First-principles data

| crystal | symmetry | theory | result |
|---|---|---|---|
| zinc-blende AlAs | F-43m | GFN1-xTB (tight binding) | cell volume V 173.7 Å³; number of formula units Z 4 |
| gallium aluminum nitride (GaAl2N3) | I4/mmm, tetragonal | CHGNet 0.3.0 (machine-learned potential) | volume of the conventional unit cell (Z = 2) 107.2 Å³; volume per atom 8.935 Å³ |